Computed values

At the r2SCAN level, BaSrAl$_4$O$_8$ in No. 162 shows a shortest Al–O distance of 1.75 angstrom, a shortest Sr–O distance of 2.55 angstrom and a shortest Ba–O distance of 2.97 angstrom.

According to HSE06, HfNb$_2$ in No. 65 has a density of states within about 0.2 eV of the Fermi energy of 0.895 states/eV per atom.

According to HSE06, C$_{20}$H$_{14}$F$_4$O$_4$ in No. 2 has a calculated VBM–CBM gap of 3.0 eV.

According to r2SCAN+rVV10, KCuBr$_2$ in No. 63 has a ΔE$_f$ of -1.1 eV per atom.

At the r2SCAN level, Mg$_3$Ag$_3$Al$_2$ in No. 71 shows a ρλ along the worst axis of 12.5 ×10⁻¹⁶ Ω m².

At the r2SCAN+SOC level, ReP$_3$ in No. 62 (remark: The undoped crystal's own electrons and holes change the coefficient by 10 μV/K or more up to 10¹⁸ per cm³ at 300 K, up to 10²⁰ at 600 K and up to 10²⁰ at 900 K, and the second set's often at heavier doping and lower temperature too. Those values, of which some even have their sign reversed, hang on the gap, and on giving electrons and holes the same relaxation time. r2SCAN usually makes a gap too narrow) shows an intrinsic a-axis conductivity normalised by the relaxation time τ at 300 K of 0.28 ×10¹⁸ per Ω m s, an intrinsic a-axis conductivity normalised by the relaxation time τ at 600 K of 1.8 ×10¹⁸ per Ω m s, an intrinsic a-axis conductivity normalised by the relaxation time τ at 900 K of 3.9 ×10¹⁸ per Ω m s, an undoped electrical conductivity over relaxation time along the b axis at 300 K of 0.064 ×10¹⁸ per Ω m s, an undoped electrical conductivity over relaxation time along the b axis at 600 K of 0.99 ×10¹⁸ per Ω m s and an undoped electrical conductivity over relaxation time along the b axis at 900 K of 4.0 ×10¹⁸ per Ω m s.

At the PBEsol level, Sc$_2$FeGe$_4$Sn$_2$ in No. 139 (remark: without LO-TO splitting) shows a highest phonon wavenumber at q = 0 (without LO–TO splitting) of 257 cm⁻¹.

According to r2SCAN, the Y$_6$PdZn$_5$(0 1 1) surface in No. 71 (terminated by half a layer of Pd, with Y beneath) has a specific surface energy of 1.3 J/m^2.